Simulation summary

Q: What does r2SCAN+rVV10 give for orthorhombic VAgRb₂S₄ [Fddd, No. 70]?
A: The field gradient Vzz (V) is 1.71 ×10²¹ V/m², the field gradient's asymmetry (V) is 0.66, the quadrupole coupling size (V) is 2.15 MHz, the highest NQR line (V) is 0.439 MHz, the field gradient Vzz (S) is -4.11 ×10²¹ V/m² and the field gradient's asymmetry (S) is 0.91.

Q: What does r2SCAN give for hexagonal AlFe₃Zr₂ [P6₃/mmc, No. 194]?
A: The shear modulus is 81 GPa and the Young's modulus is 201 GPa.

Task: estimate the r2SCAN+rVV10 result for tetragonal phosphonium bromide [P4/nmm, No. 129].
Answer: rms displacement along one axis at 0 K (P) 0.068 Å, rms displacement along one axis at 0 K (H) 0.154 Å and rms displacement along one axis at 0 K (Br) 0.055 Å

Task: estimate the r2SCAN+U result for triclinic MnVO₅P [P1̄, No. 2] (T = 600 K).
Answer: lattice thermal conductivity (a) 4.1 W/(m K), lattice thermal conductivity (b) 3.4 W/(m K) and lattice thermal conductivity (c) 3.0 W/(m K)

Q: What does r2SCAN give for Zr8Co2C [C2/m]?
A: The interband ε2 (0.5 eV) is 88, the interband ε2 (0.75 eV) is 59, the interband ε2 (1 eV) is 40, the interband ε2 (1.25 eV) is 32, the interband ε2 (1.5 eV) is 28 and the interband ε2 (2 eV) is 21.

Q: What does HSE06+SOC give for Ca3W2N6 [I4/mmm]?
A: The undoped Seebeck coefficient with scattering by density of states (600 K) is -24 μV/K and the undoped Seebeck coefficient with scattering by density of states (900 K) is -44 μV/K.

Task: estimate the PBEsol result for tetragonal SnMg₂SiAs₄ [I4̄, No. 82].
Answer: lowest optical phonon at the zone centre (negative if imaginary) 62.92 cm⁻¹

Q: What does r2SCAN give for Si(001) covered by PtBi?
A: The interface energy is 0.01 J/m².

Q: What does r2SCAN give for rhombohedral Al₇Cu₂Ba₃ [R3̄m, No. 166]?
A: The wavelength (dip in reflectance) is 430 nm and the reflectance (dip in reflectance) is 54 %.

Task: estimate the r2SCAN result for Pd5PtGa2 [Pbam].
Answer: volume 14.7 Å³/atom

Q: What does r2SCAN give for ZnSb2O6 [P42/mnm]?
A: The vibrational free energy (50 K) is 72 meV/atom, the vibrational free energy (100 K) is 71 meV/atom, the vibrational free energy (200 K) is 64 meV/atom, the vibrational free energy (298 K) is 49 meV/atom, the vibrational free energy (600 K) is -30 meV/atom and the vibrational free energy (1000 K) is -189 meV/atom.

Q: What does Boltzmann equation in r2SCAN+rVV10 give for CdSiSb2 [I-42d]?
A: The share of the lattice thermal conductivity that is tunnelling between modes at 300 K by the Boltzmann equation in r2SCAN is 1.72 %, the ratio of the best direction's lattice thermal conductivity to the worst's at 300 K by the Boltzmann equation in r2SCAN is 1.09, the lattice thermal conductivity in its worst direction at 300 K by the Boltzmann equation in r2SCAN is 5.45 W/(m K), the mean width of the phonons, as a share of their frequency, at 300 K by the Boltzmann equation in r2SCAN is 1.01 %, the mean lattice thermal conductivity at 300 K by the Boltzmann equation in r2SCAN is 5.79 W/(m K) and the mean lattice thermal conductivity in r2SCAN with dispersion forces at 300 K in grains of 20 nm is 1.51 W/(m K).

Task: estimate the PBEsol result for CdZn3O4 [P-4m2] (+0.5% uniaxial strain along [001]).
Answer: volume 12.7 Å³/atom

Task: estimate the r2SCAN+rVV10 result for rhombohedral Ag₃CeI₈ [R3̄m, No. 166].
Answer: resistivity times mean free path along worst axis 121 ×10⁻¹⁶ Ω m² and spin polarisation of current -94 %

Task: estimate the SevenNet-l3i5 (machine-learned potential) result for Hf2MoVN2 [Pm].
Answer: formation energy -0.89 eV/atom

Task: estimate the r2SCAN+rVV10 result for monoclinic Th₂PbRb₂Te₆ [C2/m, No. 12].
Answer: formation energy -1.27 eV/atom

Task: estimate the PBEsol result for orthorhombic cadmium sulfide [Cmc2₁, No. 36].
Answer: hole mass (harmonic mean over directions) 0.320 m_e
Experimentally, CdS (wurtzite, P63mc) has a hole mass of 0.8 m_e.

Task: estimate the r2SCAN result for monoclinic GaY₆Se₃S₂ [C2/m, No. 12].
Answer: band centre from the Fermi level (filled shells, Se 4p) -4.86 eV, electrons per atom (filled shells, S 3p) 4.7 and band centre from the Fermi level (filled shells, S 3p) -5.37 eV

Q: What does r2SCAN give for zinc silicate phase III (remark: without LO-TO splitting)?
A: The highest zone-center phonon is 1026 cm-1.

Q: What does r2SCAN+rVV10 give for rhombohedral Ta₃MnTe₈ [R3m, No. 160]?
A: The electrons per atom (filled shells, Mn 3d) is 5.6, the band centre from the Fermi level (filled shells, Mn 3d) is -2.87 eV, the electrons per atom (filled shells, Ta 5d) is 4.0, the band centre from the Fermi level (filled shells, Ta 5d) is -2.41 eV, the electrons per atom (filled shells, Te 5s) is 1.8 and the band centre from the Fermi level (filled shells, Te 5s) is -11.30 eV.

Q: What does r2SCAN give for MgCuGa [Imma]?
A: The absorption of a small sphere in water (400 to 700 nm) is 10 μm²/μm³ and the absorption of a small sphere in water (700 to 1350 nm) is 2.6 μm²/μm³.

Q: What does r2SCAN+rVV10 shifted to the HSE06 gap give for triclinic C₁₁H₁₁NO₄S [P1̄, No. 2]?
A: The refractive index at 589 nm (nearly perpendicular to the bc plane) is 1.58, the refractive index at 589 nm (at 37° from b) is 1.87 and the refractive index at 589 nm (at 19° from c) is 2.16.

Task: estimate the r2SCAN+SOC result for cubic RuCoZrSc [F4̄3m, No. 216].
Answer: magnetic anisotropy constant -0.65 MJ/m³ and magnetic anisotropy energy -0.27 meV per magnetic atom

Q: What does r2SCAN give for tetragonal Hf₂C [P4₂/mnm, No. 136]?
A: The magnetic moment is 0.00 μB/atom.